[r2SCAN meta-GGA] Zr2AsPS2 in Imm2: mean imaginary part of the interband dielectric function from 800 to 2500 nm = 8.1
[r2SCAN meta-GGA] hexagonal Zr3Fe2In3 in P-62m: mean imaginary part of the interband dielectric function from 800 to 2500 nm = 36
[r2SCAN meta-GGA] hexagonal CaNi2In9 in P6/mmm: mean imaginary part of the interband dielectric function from 800 to 2500 nm = 63
[r2SCAN meta-GGA] La10Ga3Bi3 in P-62m: mean imaginary part of the interband dielectric function from 800 to 2500 nm = 27
[r2SCAN meta-GGA] Zr4InGeN2 in P-6m2: mean imaginary part of the interband dielectric function from 800 to 2500 nm = 37
[r²SCAN+rVV10] orthorhombic Y4Bi3Se in Cmmm: mean imaginary part of the interband dielectric function from 800 to 2500 nm = 3.8
[r2SCAN meta-GGA] La3Ru3Ga in Cmcm: mean imaginary part of the interband dielectric function from 800 to 2500 nm = 41
[r2SCAN meta-GGA] monoclinic Sc6AsTe3Se2 in C2/m: mean imaginary part of the interband dielectric function from 800 to 2500 nm = 15